Simulation summary

1. CrNbHfN$_{3}$ (space group Imm2): HSE06 hybrid DFT unit cell volume (12 atoms) 126.2 Å³, volume per atom 10.52 Å³
2. Sc$_{3}$PtCu$_{2}$ (space group P2/m): r2SCAN meta-GGA unit cell volume 103.2 Å³, number of atoms in the cell 6
3. InAlS$_{2}$ (space group P$\bar{1}$): HSE06 hybrid DFT unit cell volume 205.8 Å³, number of formula units Z 2
4. alane (space group R$\bar{3}$c): MACE-MPA-0 (machine-learned potential) unit cell volume (hexagonal axes, Z = 6) 214.6 Å³
5. C$_{18}$H$_{10}$I$_{2}$N$_{2}$ (space group P2$_{1}$/c): r2SCAN+D3(BJ) unit cell volume 726.0 Å³, number of atoms in the cell 64
6. BaAg$_{3}$Pb (space group Fmm2): DFT (PBEsol) unit cell volume 520.3 Å³, number of formula units Z 4, volume per atom 26.01 Å³
7. SrLaVTcO6 (space group Pc): r2SCAN meta-GGA unit cell volume 243.2 Å³, number of atoms in the cell 20
8. CaMg$_{2}$In$_{3}$ (space group P6$_{3}$/mmc): r2SCAN meta-GGA unit cell volume 301.9 Å³, number of formula units Z 2
9. ZrPbS$_{3}$Se (space group Cmc2$_{1}$): PET-OMat-S+D3(BJ) (machine-learned potential) unit cell volume (Z = 4) 571.3 Å³
10. Ce$_{4}$S$_{5}$O$_{3}$ (space group P$\bar{4}$3m): SevenNet-0 (machine-learned potential) unit cell volume 236.3 Å³, number of atoms in the cell 12
11. β-lead(II) oxide (space group Pbcm): rev-vdW-DF2 unit cell volume 157.2 Å³, number of atoms in the cell 8
12. MgGeAs$_{2}$O$_{8}$ (space group C2/m): DFT (PBEsol) unit cell volume 273.2 Å³, number of atoms in the cell 24
13. double perovskite Sr$_{2}$AlSbO$_{6}$: r2SCAN+rVV10 unit cell volume 466.4 Å³, number of atoms in the cell 40, volume per atom 11.66 Å³
14. MgRhNi$_{2}$C (space group P4/mmm): AM05 unit cell volume 57.28 Å³, number of atoms in the cell 5
15. Nb$_{4}$ZnC$_{2}$ (space group Cmcm): r2SCAN meta-GGA unit cell volume 388.9 Å³, number of atoms in the cell 28
16. B19 WIr (space group Pmma): r2SCAN meta-GGA unit cell volume 59.83 Å³, number of formula units Z 2, volume per atom 14.96 Å³
17. CdZn$_{3}$Se$_{4}$ (space group P$\bar{4}$3m): r2SCAN meta-GGA unit cell volume 193.4 Å³, number of formula units Z 1
18. KMg$_{4}$PAs$_{2}$ (space group P4/mmm): r2SCAN meta-GGA unit cell volume 197.5 Å³, number of atoms in the cell 8, volume per atom 24.68 Å³
19. stannite copper cadmium tin selenide: DFT (PBEsol) unit cell volume (Z = 2) 384.0 Å³, volume per atom 24.00 Å³
20. Co$_{2}$Ag$_{2}$Cu$_{3}$ (space group R3m): PET-OMat-S (machine-learned potential) unit cell volume (hexagonal axes, Z = 3) 281.3 Å³, volume per atom 13.40 Å³
21. rock-salt chromium nitride (space group Fm$\bar{3}$m): r2SCAN meta-GGA unit cell volume 71.04 Å³, number of formula units Z 4
22. Y2Mg3PdSb4 (space group P-3m1): r2SCAN+rVV10 unit cell volume (20 atoms) 545.6 Å³
23. MgPdTe (space group C2): r2SCAN meta-GGA unit cell volume (Z = 4) 255.2 Å³
24. L21 MnRh$_{2}$Ti: vdW-DF-C09 unit cell volume 224.6 Å³, number of atoms in the cell 16, volume per atom 14.04 Å³